GaC4N2H4Cl3 (space group No. 15); r2SCAN+rVV10; average QTAIM charge of Ga 1.71 e; average QTAIM charge of C 0.57 e; average QTAIM charge of N -1.34 e; average QTAIM charge of H 0.14 e; average QTAIM charge of Cl -0.62 e
YScO3 (space group P63cm), O vacancy, site 6c at 0.36 0 0.44; DFT-HSE06 (remark: further charges may be stable); (2+/+) level relative to the valence band maximum 3.42 eV; (2+/+) level's depth below the conduction band minimum 1.46 eV; (+/0) level relative to the valence band maximum 4.35 eV; (+/0) level's depth below the conduction band minimum 0.53 eV
MoO2Te (space group No. 2); r2SCAN+U; modulus of rigidity 32.3 GPa; elastic modulus (E) 89.1 GPa; transverse contraction ratio 0.38; volumetric mass density 6.90 g/cm³; bulk modulus B 105 GPa; elastic anisotropy index Aᵁ 3.3
YbAg3Cl6 (space group P-1); r2SCAN+rVV10 shifted to the HSE06 gap; direct optical absorption onset E_onset at 1 μm⁻¹ 2.21 eV; theoretical absorption onset energy minus bandgap 0.02 eV; direct optical absorption onset E_onset at 10 μm⁻¹ 2.21 eV; absorption coefficient at 589 nm from direct transitions 0.00 per μm; ideal solar conversion efficiency of a 0.5 micron thick PV cell without phonon-assisted absorption 17.7 %
Pt2Se3S (space group P-3m1), at 600 K; r2SCAN+rVV10; phonon thermal conductivity 16 W/m·K; lattice thermal conductivity κ_pure of isotopically pure material 16 W/m·K; lattice thermal conductivity of a polycrystal with 100 nm grains 9.3 W/m·K; thermal diffusivity of the lattice 8.0 mm²/s; C_V 1.96 MJ/(m³ K); heat-capacity-weighted mean anharmonic linewidth relative to frequency (%) 0.77
IrTa4 (space group No. 87); DFT-r2SCAN; near-Fermi-level density of states (DOS, window half-width ≈ 0.2 eV) 0.541 states/eV per atom
lead caproate (space group No. 2); r2SCAN+rVV10; 2p-projected electron count per C site in the occupied bands 2.9; occupied C 2p band center relative to the valence band maximum -4.29 eV; 2p-projected electron count per O site in the occupied bands 4.7; occupied O 2p band center relative to the valence band maximum -3.03 eV
AgScAs2, (101) surface slab, thickness ≈ 11 Å, indices referred to the ordered cell; HISS; vacuum work function 3.43 eV
WPtSrO6 (space group No. 149); DFT-r2SCAN; Fröhlich α (electrons) 4.62; polaron binding energy E_pol (electron) 242 meV; Fröhlich electron-phonon coupling parameter for holes 3.28; polaronic binding energy of a hole 173 meV; polaronic hole mass 3.3 m0
lanthanum pyrosilicate (space group No. 14); r2SCAN shifted to the HSE06 gap; long-wavelength refractive index 1.75; optical permittivity ε_opt 3.06; refractive index at a wavelength of 589 nm 1.77; birefringence Δn at long wavelengths 0.058; birefringence (λ = 589 nm) 0.061; Abbe coefficient 56 [measured: La2Si2O7 (phase not stated): refractive index 1.752 (at 589 nm, least principal value)]
AgCs4IBr2 (space group No. 10); r2SCAN+rVV10; effective mass of electrons 0.73 m0
Mo2ScLiO8 (space group No. 164); DFT-r2SCAN; hole effective mass in the ab plane 2.5 m0; c-axis hole effective mass 9.4 m0
SnBa3O5 (space group No. 140), holes; r2SCAN with spin–orbit coupling; peak relaxation-time-normalized power factor at 300 K 44 ×10¹⁰ W/(m K² s); peak relaxation-time-normalized power factor at 600 K 74 ×10¹⁰ W/(m K² s); peak relaxation-time-normalized power factor at 900 K 87 ×10¹⁰ W/(m K² s)
Cu2Ca3O4Cl2 (space group No. 139); DFT-r2SCAN; net magnetic moment μ 0.00 μB/atom
ordered Sn0.5Ge2.5C (space group No. 8); DFT-r2SCAN; unit-cell edge length a 12.04 Å; b-axis length 3.708 Å; unit-cell parameter c 6.504 Å
TlNbO4 (space group Pnc2); HSE06+BSE; ground-state direct-exciton binding energy 0.412 eV; refractive index at 589 nm including excitonic effects 2.548